DFT results

compound & symmetry & system & functional & slab thickness between the outermost non-H nuclei [Å] & shortest distance between non-H atoms [Å] \\
\hline
SiGe & C2/c & (001) surface, 5.6 Å film, hydrogen-capped & PBEsol & 4.010 & 2.337 \\
SnSi₃ & R3m, no. 160 & (11-20) face, 6.1 Å layer with hydrogen surface passivation & PBEsol & 4.224 & 2.347 \\